- Ba2CoIrGa6 (#166): r2SCAN E_hull 25 meV atom⁻¹, E_coh 3.78 eV/atom, N(E_F) 0.26 per eV per atom, unrenormalized Sommerfeld coefficient γ_0 6.2 mJ/(mol K²), ρ 7.33 g/cm³, E_form (SOC) -0.483 eV/atom
- Nb3Al2N (#213): r2SCAN E_hull 0.0 meV atom⁻¹, E_coh 6.01 eV/atom, N(E_F) 0.33 per eV per atom, unrenormalized Sommerfeld coefficient γ_0 4.62 mJ/(mol K²), ρ 6.61 g/cm³ [observed: density 6.61 g/cm³ (cubic, X-ray density from lattice parameter)]
- Sb10S3 (#166): r2SCAN+rVV10 E_hull 54 meV atom⁻¹, E_coh 2.93 eV/atom, N(E_F) 0.08 per eV per atom, unrenormalized Sommerfeld coefficient γ_0 2.5 mJ/(mol K²), ρ 5.94 g/cm³, E_form (SOC) -0.065 eV/atom
- Sc2FeCo2 (Immm): r2SCAN E_hull 94 meV atom⁻¹, E_coh 4.62 eV/atom, N(E_F) 0.65 per eV per atom, unrenormalized Sommerfeld coefficient γ_0 7.70 mJ/(mol K²), ρ 5.66 g/cm³
- VRhIrPt (#47): r2SCAN E_hull 24 meV atom⁻¹, E_coh 6.21 eV/atom, N(E_F) 0.75 per eV per atom, unrenormalized Sommerfeld coefficient γ_0 7.08 mJ/(mol K²), ρ 16.08 g/cm³, E_form (SOC) -0.481 eV/atom
- germanium(II) telluride (GeTe) (#166): r2SCAN+rVV10 E_hull 0.0 meV atom⁻¹, E_coh 3.35 eV/atom, N(E_F) 0.03 per eV per atom, unrenormalized Sommerfeld coefficient γ_0 0.16 mJ/(mol K²), ρ 5.84 g/cm³, E_form (SOC) -0.061 eV/atom [observed: GeTe (R3m): cohesive energy 589 kJ/mol, or 3.05 eV per atom (heats of formation), Sommerfeld coefficient 1.32 mJ/(mol K²) (low-temperature calorimetry), density 6.17 g/cm³ (single crystal, 298 K), formation enthalpy -33.4 kJ/mol (298 K)]
- Ba2MnSe4 (Pnma): r2SCAN+rVV10 E_hull 84 meV atom⁻¹, E_coh 4.27 eV/atom, N(E_F) 0.28 per eV per atom, unrenormalized Sommerfeld coefficient γ_0 4.62 mJ/(mol K²), ρ 5.32 g/cm³
- Ba3Ir3In (#63): r2SCAN E_hull 98 meV atom⁻¹, E_coh 4.58 eV/atom, N(E_F) 0.53 per eV per atom, unrenormalized Sommerfeld coefficient γ_0 8.68 mJ/(mol K²), ρ 9.40 g/cm³, E_form (SOC) -0.307 eV/atom
- Mg2CoGa3 (#194): r2SCAN E_hull 40 meV atom⁻¹, E_coh 2.94 eV/atom, N(E_F) 0.42 per eV per atom, unrenormalized Sommerfeld coefficient γ_0 5.94 mJ/(mol K²), ρ 5.59 g/cm³
- Ca7Al13 (P-3m1): r2SCAN E_hull 9 meV atom⁻¹, E_coh 3.41 eV/atom, N(E_F) 0.45 per eV per atom, unrenormalized Sommerfeld coefficient γ_0 21.0 mJ/(mol K²), ρ 2.37 g/cm³
- LaPd2Pt3 (#191): r2SCAN E_hull 0.0 meV atom⁻¹, E_coh 5.64 eV/atom, N(E_F) 0.74 per eV per atom, unrenormalized Sommerfeld coefficient γ_0 10.50 mJ/(mol K²), ρ 14.02 g/cm³, E_form (SOC) -0.763 eV/atom
- ScPd6Au2 (#136): r2SCAN E_hull 0.0 meV atom⁻¹, E_coh 4.41 eV/atom, N(E_F) 0.46 per eV per atom, unrenormalized Sommerfeld coefficient γ_0 9.72 mJ/(mol K²), ρ 12.58 g/cm³, E_form (SOC) -0.474 eV/atom
- AgPbSn2Br8 (P2/m): r2SCAN+rVV10 E_hull 76 meV atom⁻¹, E_coh 2.82 eV/atom, N(E_F) 0.26 per eV per atom, unrenormalized Sommerfeld coefficient γ_0 7.3 mJ/(mol K²), ρ 5.03 g/cm³, E_form (SOC) -0.705 eV/atom
- ordered In0.75Al0.25Te (#31): r2SCAN+rVV10 E_hull 111 meV atom⁻¹, E_coh 3.05 eV/atom, N(E_F) 0.25 per eV per atom, unrenormalized Sommerfeld coefficient γ_0 1.18 mJ/(mol K²), ρ 5.60 g/cm³, E_form (SOC) -0.326 eV/atom
- GaTi2Te4 (C2/m): r2SCAN+rVV10 E_hull 104 meV atom⁻¹, E_coh 3.91 eV/atom, N(E_F) 0.52 per eV per atom, unrenormalized Sommerfeld coefficient γ_0 8.54 mJ/(mol K²), ρ 5.95 g/cm³, E_form (SOC) -0.635 eV/atom
- Sr4Ru4O11 (#1): r2SCAN E_hull 98 meV atom⁻¹, E_coh 5.31 eV/atom, N(E_F) 0.18 per eV per atom, unrenormalized Sommerfeld coefficient γ_0 8.0 mJ/(mol K²), ρ 6.37 g/cm³
- Mg2Cu2Al (Immm): r2SCAN E_hull 64 meV atom⁻¹, E_coh 3.11 eV/atom, N(E_F) 0.29 per eV per atom, unrenormalized Sommerfeld coefficient γ_0 3.45 mJ/(mol K²), ρ 4.16 g/cm³
- Hf4Mn3Ir (#47): r2SCAN E_hull 129 meV atom⁻¹, E_coh 5.57 eV/atom, N(E_F) 1.08 per eV per atom, unrenormalized Sommerfeld coefficient γ_0 20.40 mJ/(mol K²), ρ 12.71 g/cm³, E_form (SOC) -0.295 eV/atom
- Ti3NbRh2 (P4/mmm): r2SCAN E_hull 41 meV atom⁻¹, E_coh 5.80 eV/atom, N(E_F) 0.71 per eV per atom, unrenormalized Sommerfeld coefficient γ_0 10.08 mJ/(mol K²), ρ 7.88 g/cm³
- CaIn6Bi2 (#12): r2SCAN+rVV10 E_hull 65 meV atom⁻¹, E_coh 2.74 eV/atom, N(E_F) 0.37 per eV per atom, unrenormalized Sommerfeld coefficient γ_0 7.92 mJ/(mol K²), ρ 7.41 g/cm³, E_form (SOC) -0.168 eV/atom
- Ni3Si4 (#166): r2SCAN E_hull 48 meV atom⁻¹, E_coh 5.04 eV/atom, N(E_F) 0.30 per eV per atom, unrenormalized Sommerfeld coefficient γ_0 4.97 mJ/(mol K²), ρ 5.36 g/cm³
- CaAuIn2 (#63): r2SCAN E_hull 0.0 meV atom⁻¹, E_coh 3.21 eV/atom, N(E_F) 0.27 per eV per atom, unrenormalized Sommerfeld coefficient γ_0 2.52 mJ/(mol K²), ρ 8.20 g/cm³, E_form (SOC) -0.654 eV/atom
- ordered Mg0.8Zn0.2Pd (#123): r2SCAN E_hull 4 meV atom⁻¹, E_coh 3.58 eV/atom, N(E_F) 0.30 per eV per atom, unrenormalized Sommerfeld coefficient γ_0 1.40 mJ/(mol K²), ρ 7.53 g/cm³
- Fe2Zn5 (#127): r2SCAN E_hull 50 meV atom⁻¹, E_coh 2.36 eV/atom, N(E_F) 0.42 per eV per atom, unrenormalized Sommerfeld coefficient γ_0 6.93 mJ/(mol K²), ρ 7.50 g/cm³
- ZrNi2Ge3 (#139): r2SCAN E_hull 36 meV atom⁻¹, E_coh 4.93 eV/atom, N(E_F) 0.31 per eV per atom, unrenormalized Sommerfeld coefficient γ_0 4.44 mJ/(mol K²), ρ 7.72 g/cm³
- SrMgCu2Ga2 (#164): r2SCAN E_hull 32 meV atom⁻¹, E_coh 3.16 eV/atom, N(E_F) 0.34 per eV per atom, unrenormalized Sommerfeld coefficient γ_0 4.86 mJ/(mol K²), ρ 5.37 g/cm³
- Cr2Mn21C6 (#1): r2SCAN E_hull 90 meV atom⁻¹, E_coh 4.13 eV/atom, N(E_F) 0.45 per eV per atom, unrenormalized Sommerfeld coefficient γ_0 31.0 mJ/(mol K²), ρ 7.19 g/cm³
- PtAgAu2Sn6 (#14): r2SCAN E_hull 86 meV atom⁻¹, E_coh 3.60 eV/atom, N(E_F) 0.36 per eV per atom, unrenormalized Sommerfeld coefficient γ_0 8.5 mJ/(mol K²), ρ 9.93 g/cm³, E_form (SOC) -0.098 eV/atom
- BaRhIn4 (#51): r2SCAN E_hull 17 meV atom⁻¹, E_coh 3.39 eV/atom, N(E_F) 0.29 per eV per atom, unrenormalized Sommerfeld coefficient γ_0 4.14 mJ/(mol K²), ρ 7.56 g/cm³
- La2MnRh2 (#71): r2SCAN E_hull 40 meV atom⁻¹, E_coh 5.00 eV/atom, N(E_F) 0.72 per eV per atom, unrenormalized Sommerfeld coefficient γ_0 8.45 mJ/(mol K²), ρ 8.04 g/cm³
- Ti4Bi2N (#139): r2SCAN E_hull 68 meV atom⁻¹, E_coh 4.71 eV/atom, N(E_F) 0.53 per eV per atom, unrenormalized Sommerfeld coefficient γ_0 8.68 mJ/(mol K²), ρ 8.00 g/cm³, E_form (SOC) -0.675 eV/atom
- MoCrB (#62): r2SCAN E_hull 35 meV atom⁻¹, E_coh 5.42 eV/atom, N(E_F) 0.62 per eV per atom, unrenormalized Sommerfeld coefficient γ_0 4.41 mJ/(mol K²), ρ 8.25 g/cm³